DFT results

1. bixbyite indium sesquioxide (Ia-3, No. 206), C–Hf complex (C_O–Hf_In): HSE metastable E(+4/+3) - E_VBM 1.98 eV, metastable E_CBM - E(+4/+3) 0.62 eV, metastable E(+1/0) - E_VBM 2.40 eV, metastable E_CBM - E(+1/0) 0.20 eV
2. m-hafnium dioxide, C–Sr complex (C_O–Sr_Hf): r²SCAN (remark: C_O–Sr_Hf(+4) may not be converged) metastable E(+4/+3) - E_VBM 2.07 eV
3. beta-trisilicon tetranitride, Si–Ti complex (Si_N–Ti_Si): r²SCAN metastable E(0/-1) - E_VBM 3.29 eV, metastable E(-1/-2) - E_VBM 3.54 eV
4. monoclinic zirconium oxide, Mg–Sr complex (Mg_Zr–Sr_Zr): r²SCAN (remark: the host may rearrange around Mg_Zr–Sr_Zr(0)) metastable E(0/-1) - E_VBM 0.29 eV
5. 4H-carborundum, O–O complex (O_C–O_i): r²SCAN metastable E(+2/+1) - E_VBM 1.50 eV
6. wurtzite GaN (P63mc), Al on Ga's site next to interstitial F: HSE (remark: Al_Ga–F_i can rearrange into a lower defect) metastable E(+1/0) - E_VBM 0.74 eV, metastable E_CBM - E(+1/0) 2.46 eV, metastable E(0/-1) - E_VBM 0.68 eV, metastable E_CBM - E(0/-1) 2.52 eV
7. cubic scandium(III) oxide, Zr–H complex (Zr_Sc–H_i): r²SCAN metastable E(+2/+1) - E_VBM 4.14 eV, metastable E(+1/0) - E_VBM 1.13 eV, metastable E(0/-1) - E_VBM 4.70 eV, metastable E(-1/-2) - E_VBM 4.58 eV
8. zinc-blende InP (F-43m), Mg on In's site next to a vacancy of P: HSE metastable E(+2/+1) - E_VBM 0.71 eV, metastable E_CBM - E(+2/+1) 0.64 eV, metastable E(+1/0) - E_VBM 0.29 eV, metastable E_CBM - E(+1/0) 1.06 eV